First-principles data

Calculations on Tl₂PdF₆ [Fm3̄m, no. 225] with BLYP yield an E_f of -1.80 eV/atom.